First-principles data

[DFT-PBEsol] CsErZnTe3 [Cmcm]: formation energy per atom = -1.1 eV/atom
[DFT (r2SCAN)] Mg4Pd4Pt5 [I4/m]: formation energy per atom = -0.6 eV/atom
[DFT (r2SCAN)] layered perovskite La2Ag2Ti3O10: mean Bader effective charge Q_B of Ag = 0.69 e, mean Bader effective charge Q_B of La = 2.17 e, mean Bader effective charge Q_B of Ti = 2.31 e, mean Bader effective charge Q_B of O = -1.26 e
[DFT (r2SCAN)] FeCr2SeS3 [Imm2]: local magnetic moment on Se = -0.12 μB
[DFT (r2SCAN)] rhombohedral CaCoF6 [R-3m], in the BaCoF6 lattice: frequency of the lowest Γ-point optical mode (negative values denote imaginary frequencies) = -145.7 cm-1
[DFT (r2SCAN)] hexagonal Y3RuAl3Sn2 [P-62m], point defect V_Y^×, in the yttrium-rich limit: formation enthalpy = 3.6 eV
[DFT (r2SCAN)] tetragonal In12GaBi3 [P4/mmm]: electronic density of states N(E_F) with SO coupling = 0.49 per eV per atom
[r²SCAN+rVV10] TlCuBr5 [C2/c]: ΔE_hull = 89 meV/atom, atomization energy per atom = 2.41 eV/atom, mass per unit volume = 4.95 g/cc, formation enthalpy with spin-orbit coupling = -0.413 eV/atom
[r²SCAN+rVV10] monoclinic Sn2SCl2 [P21/m]: hole effective mass at 14° from the normal to the ab plane = 1.8 mₑ, effective hole mass parallel to b = 3.9 mₑ, hole effective mass at 14° from the a axis = 8.2 mₑ
[r²SCAN+U] orthorhombic Ac2PuO6 [Pnnm]: Pu-projected spin moment magnitude from a calculation with spin-orbit coupling = 1.85 μB, total spin mag. moment incl. SO coupling = 1.88 μB per formula unit
[DFT-PBEsol] tetragonal MgTa2Ti [P4/mmm] (remark: without LO-TO splitting): top zone-centre optical mode = 250 cm-1
[DFT (r2SCAN)] YSc2Ga6 [P6/mmm]: ε′(633 nm) = 7.7, imaginary permittivity ε″ at 633 nm = 21
[r²SCAN+rVV10] monoclinic ordered Cd0.25Zn0.75Se (30-1) surface [P21]: surface energy per unit area = 0.5 J m⁻²
[r²SCAN+U] double perovskite Ca2NiOsO6: Bader volume averaged over Ca sites = 11.1 Å3, Bader volume averaged over Ni sites = 8.6 Å3, Bader volume averaged over Os sites = 9.9 Å3, Bader volume averaged over O sites = 12.1 Å3
[DFT (r2SCAN)] monoclinic ZrCr5P3 (10-1) surface [P21/m], terminated by Zr over 2 Cr: WF = 3.4 eV
[PET-OMat-S (machine-learned potential)] rhombohedral ordered Hg0.5Cd0.5S0.75Te0.25 [R3m]: elastic constant C44 = 13.08 GPa, ν_VRH = 0.350, polycrystalline longitudinal elastic wave velocity v_l = 3.245 km s⁻¹, aggregate shear-wave velocity V_S = 1.557 km s⁻¹, Debye temperature from elastic constants = 169.9 K
[DFT (r2SCAN)] Sr3MgSe2S2 [P4mm], 2 + 2 superlattice: m_h* (harmonic average over directions) = 0.527 mₑ
[DFT (r2SCAN)] tetragonal Er5P4S [I4/m] (remark: 4f moments left out): magnetization M = 0.0 μ_B/atom
[DFT (r2SCAN)] Ta5Si3 on Si(111), with segregated Er: specific interfacial energy = 0.95 J m⁻²
[r²SCAN+rVV10] tetragonal La4AsTe7 [P-4m2] (remark: metallic, and in good metals electrons carry most of the heat): B/G ratio = 1.92, compressional wave velocity = 3.89 km s⁻¹, speed of sound (transverse waves) = 2.16 km s⁻¹, mean sound speed = 2.40 km s⁻¹, θ_D = 228 K, κ_min = 0.46 W/(m·K)
[DFT (r2SCAN)] trigonal Ba3Zr2TiO9 [P-3m1]: average LO phonon energy = 76 meV
[DFT (r2SCAN)] trigonal Y4In2CN [P-3m1]: principal component of the electric field gradient at the nitrogen site = -0.02 ×10²¹ V/m²
[DFT (r2SCAN)] Ca2ScTaO6 [P21/c]: Ta a-axis RMS displacement at 298 K = 0.055 Å, b-axis RMS displacement of Ta at 298 K = 0.053 Å, rms thermal displacement of Ta atoms parallel to c at 298 K = 0.055 Å, O a-axis RMS displacement at 298 K = 0.079 Å, b-axis RMS displacement of O at 298 K = 0.080 Å, rms thermal displacement of O atoms parallel to c at 298 K = 0.082 Å
[r²SCAN+rVV10] amorphous 65.3Ta2O5-34.7TiO2 (mol%) (remark: a learned potential made the glass): mass density ρ_m = 6.844 g/cc, Young's modulus = 95.869 GPa, mean cationic coordination number ⟨CN⟩ = 5.587, mean bond length = 1.949 Å, ΔE_form = -3.067 eV/atom
[DFT (r2SCAN)] cubic MgRhIrSn [F-43m]: number of 5p electrons per tin atom in filled states = 2.9, centre of gravity of the occupied Sn 5p states with respect to the Fermi energy = -4.83 eV
[DFT (r2SCAN)] SrMgPt [P4/nmm]: unscreened Drude plasma frequency ħω_p = 3.85 eV, unscreened plasma energy (minimum over polarisation directions) = 2.79 eV, position of the lowest plasmon resonance = 6.78 eV, negative of the ratio of the real to the imaginary part of the permittivity at 633 nm = 0.89, absorptance averaged over the solar spectrum in the opaque limit = 40 %, visible light transmission (VLT) through a 10 nm film = 42 %
[r²SCAN+rVV10] amorphous La57Hf43 oxide (remark: a learned potential made the glass): dens. = 7.53 g/cc
[DFT (r2SCAN)] cubic Tm4PdTl (311) surface [F-43m]: surface energy per unit area = 1.2 J m⁻²
[r²SCAN shifted to the HSE06 gap] tetragonal Sr2Sc2O5 [P4/mmm]: E_onset (direct absorption, α = 1/μm) = 4.81 eV, calculated absorption onset energy minus bandgap = 1.31 eV, E_onset (direct absorption, α = 10/μm) = 5.81 eV, direct contribution to the absorption coefficient at 589 nm = 0.00 per μm, maximum theoretical PV efficiency for a 0.5-micrometer-thick absorber (direct absorption only) = 0.0 %
[r²SCANh] NiPt2O6 [C2/c]: atomic volume = 12 Å³/atom
[r²SCAN + spin-orbit coupling] rhombohedral Ba3W2O9 [R-3c]: E_g (r2SCAN+SOC) = 3.88 eV
[EAM (force field)] orthorhombic TiCuAl [Imma] (remark: without LO-TO splitting): top zone-centre optical mode = 430 cm-1